Task: estimate the r2SCAN result for BaMnO4 (I41/amd).
Answer: volumetric mass density 4.06 g/cc, cohesive energy per atom 4.92 eV per atom and N(EF) 0.719 per eV per atom
When BaMnO4 (Pnma) is measured, the density is 4.85 g/cm³ (298 K).

Q: What does r2SCAN give for LaBeSi (I4_1md)?
A: The volumetric mass density is 4.77 g/cc, the energy relative to the most stable decomposition products is 41 meV/atom, the cohesive energy per atom is 4.70 eV per atom and the N(EF) is 0.43 per eV per atom.

Task: estimate the r²SCAN+rVV10 result for CsCdSbSe3 (Cc).
Answer: volumetric mass density 5.16 g/cc, energy relative to the most stable decomposition products 17 meV/atom and cohesive energy per atom 2.96 eV per atom

Q: What does r²SCAN+rVV10 give for Cs2CdZn3Bi4 (Ibam)?
A: The volumetric mass density is 7.23 g/cc, the cohesive energy per atom is 2.06 eV per atom and the N(EF) is 0.20 per eV per atom.

Q: What does PBE give for BaPtF4 (I4/mcm)?
A: The volumetric mass density is 6.21 g/cc, the energy relative to the most stable decomposition products is 117 meV/atom and the cohesive energy per atom is 4.48 eV per atom.

Task: estimate the r2SCAN result for La2Pt2Sn (Cmcm).
Answer: volumetric mass density 10.01 g/cc, energy relative to the most stable decomposition products 75 meV/atom, cohesive energy per atom 5.63 eV per atom and N(EF) 0.64 per eV per atom

Q: What does r2SCAN give for Na3(CO3)F (I2_12_12_1)?
A: The volumetric mass density is 2.52 g/cc and the cohesive energy per atom is 4.63 eV per atom.

Task: estimate the r2SCAN result for ScCo2Ga (Fm-3m).
Answer: volumetric mass density 7.27 g/cc, energy relative to the most stable decomposition products 39 meV/atom, cohesive energy per atom 4.43 eV per atom and N(EF) 0.42 per eV per atom

Task: estimate the r2SCAN result for ThTiO4 (I41/amd).
Answer: volumetric mass density 6.38 g/cc, energy relative to the most stable decomposition products 33 meV/atom and cohesive energy per atom 7.39 eV per atom

Q: What does r²SCAN+rVV10 give for Rb3GeOS2 (C2/m)?
A: The volumetric mass density is 3.52 g/cc, the energy relative to the most stable decomposition products is 68 meV/atom and the cohesive energy per atom is 3.57 eV per atom.

Q: What does r²SCAN+rVV10 give for Rb4Si2Se3S3 (Cm)?
A: The volumetric mass density is 3.28 g/cc and the cohesive energy per atom is 3.76 eV per atom.

Task: estimate the r2SCAN result for Ti3Pt4Sb4 (R3m).
Answer: volumetric mass density 9.92 g/cc, energy relative to the most stable decomposition products 126 meV/atom, cohesive energy per atom 5.02 eV per atom and N(EF) 0.28 per eV per atom

Q: What does r2SCAN give for Mg2AgGe (Fm-3m)?
A: The volumetric mass density is 5.16 g/cc, the energy relative to the most stable decomposition products is 142 meV/atom, the cohesive energy per atom is 2.66 eV per atom and the N(EF) is 0.29 per eV per atom.

Q: What does PBEsol give for MgTa3C4 (Pm-3m)?
A: The volumetric mass density is 11.73 g/cc and the N(EF) is 0.27 per eV per atom.

Q: What does r2SCAN give for SrNiH3 (Pm-3m)?
A: The volumetric mass density is 5.08 g/cc, the energy relative to the most stable decomposition products is 27 meV/atom, the cohesive energy per atom is 3.15 eV per atom and the N(EF) is 0.18 per eV per atom.

Q: What does r2SCAN give for Co2ZnGeSi (P3m1)?
A: The volumetric mass density is 7.46 g/cc, the energy relative to the most stable decomposition products is 119 meV/atom, the cohesive energy per atom is 4.02 eV per atom and the N(EF) is 0.52 per eV per atom.

Task: estimate the r2SCAN result for CuInGaO4 (P2/m).
Answer: volumetric mass density 6.44 g/cc and cohesive energy per atom 4.52 eV per atom

Task: estimate the r²SCAN+rVV10 result for HgIn2Se2 (P-3m1).
Answer: volumetric mass density 6.47 g/cc, energy relative to the most stable decomposition products 40 meV/atom and cohesive energy per atom 2.77 eV per atom

Task: estimate the r2SCAN result for Cs2NaIrF6 (Fm-3m).
Answer: volumetric mass density 5.90 g/cc, energy relative to the most stable decomposition products -16 meV/atom and cohesive energy per atom 4.03 eV per atom

Task: estimate the PBE result for Hf5Sn2S12 (C2/m).
Answer: volumetric mass density 4.33 g/cc, energy relative to the most stable decomposition products 25 meV/atom and cohesive energy per atom 5.27 eV per atom

Q: What does r2SCAN give for LiBi2AuSe4 (C2/c)?
A: The volumetric mass density is 7.38 g/cc, the energy relative to the most stable decomposition products is 31 meV/atom and the cohesive energy per atom is 2.99 eV per atom.

Task: estimate the r²SCAN+D4 result for C5H2NCl5 (P1).
Answer: volumetric mass density 1.78 g/cc and energy relative to the most stable decomposition products 202 meV/atom

Q: What does r²SCAN+U give for Cr2O5 (P1)?
A: The volumetric mass density is 2.64 g/cc and the energy relative to the most stable decomposition products is 169 meV/atom.

Task: estimate the PBE result for CaCo2P2 (I4/mmm).
Answer: volumetric mass density 5.13 g/cc, energy relative to the most stable decomposition products -56 meV/atom, cohesive energy per atom 4.65 eV per atom and N(EF) 0.52 per eV per atom

Q: What does r²SCAN+rVV10 give for LaSbTe (P4/nmm)?
A: The volumetric mass density is 6.92 g/cc, the energy relative to the most stable decomposition products is 6 meV/atom, the cohesive energy per atom is 4.67 eV per atom and the N(EF) is 0.23 per eV per atom.

Q: What does vdW-DF3-opt2 give for RuAsP (Pmn2_1)?
A: The volumetric mass density is 7.28 g/cc.
In experiments on RuAsP (loellingite, Pnnm), the density is 7.41 g/cm³ (298 K).

Q: What does r2SCAN give for inverse perovskite Sc3InN?
A: The volumetric mass density is 4.95 g/cc, the energy relative to the most stable decomposition products is -113 meV/atom, the cohesive energy per atom is 5.13 eV per atom and the N(EF) is 0.47 per eV per atom.

Q: What does r2SCAN give for cubic MnZrF6?
A: The volumetric mass density is 3.10 g/cc and the cohesive energy per atom is 5.38 eV per atom.
Measurements on it find a density of 3.177 g/cm³ (cubic, ordered ReO3 type, X-ray density).

Task: estimate the r²SCAN+rVV10 result for I-Cu2WSe4.
Answer: volumetric mass density 6.33 g/cc and cohesive energy per atom 4.29 eV per atom

Q: What does r2SCAN give for Cs5AuSn4 (P-4m2)?
A: The volumetric mass density is 4.10 g/cc, the energy relative to the most stable decomposition products is 114 meV/atom and the cohesive energy per atom is 2.27 eV per atom.

Task: estimate the r²SCAN+rVV10 result for K2AgCuF6 (P2_1/c).
Answer: volumetric mass density 4.23 g/cc, energy relative to the most stable decomposition products -26 meV/atom and cohesive energy per atom 3.72 eV per atom

Task: estimate the r²SCAN+rVV10 result for BaBiAuO2 (Cmcm).
Answer: volumetric mass density 8.68 g/cc, energy relative to the most stable decomposition products 142 meV/atom and cohesive energy per atom 4.39 eV per atom